First-principles data

Q: What does r2SCAN give for LaNi3Si2 [P63/mmc]?
A: The volume of the conventional unit cell is 184.8 Å³ and the number of atoms in the cell is 12.

Task: estimate the PBE+D3(BJ) result for Mo2Se3Te [P3m1].
Answer: unit-cell volume 124.6 Å³ and number of atoms in the cell 6

Q: What does r2SCAN+D4 give for CdCN2 [P63/mmc]?
A: The unit cell volume is 208.6 Å³ and the number of formula units Z is 4.

Q: What does LDA give for Mg3Al2Cd2 [Cm]?
A: The volume of the unit cell is 269.3 Å³ and the number of atoms in the cell is 14.

Task: estimate the HISS result for alpha-ThSi2-type LaSi2 [I41/amd].
Answer: unit cell volume (12 atoms) 258.8 Å³

Task: estimate the r2SCAN result for ULi8P [Cmcm].
Answer: volume of the conventional unit cell 854.0 Å³, number of atoms in the cell 40 and volume per atom 21.35 Å³

Task: estimate the LDA result for RbLi2Sb [Amm2].
Answer: volume of the conventional unit cell (Z = 2) 227.3 Å³

Q: What does PBEsol give for Al3GaNb2Zr3 [P63/mcm]?
A: The unit cell volume is 325.6 Å³, the number of atoms in the cell is 18 and the volume per atom is 18.09 Å³.

Task: estimate the r2SCAN result for BiSnPd2La [P4/nmm].
Answer: unit-cell volume 236.1 Å³ and number of formula units Z 2

Task: estimate the PBE+D3(BJ) result for HfS3 [P21/m].
Answer: cell volume 159.0 Å³ and number of atoms in the cell 8

Task: estimate the PET-OMat-S (machine-learned potential) result for Sn3GeHfSiN8 [Pm].
Answer: unit cell volume (Z = 1) 211.9 Å³ and volume per atom 15.13 Å³

Task: estimate the r2SCAN+D3(BJ) result for AlYO3 perovskite.
Answer: unit cell volume (20 atoms) 201.6 Å³ and volume per atom 10.08 Å³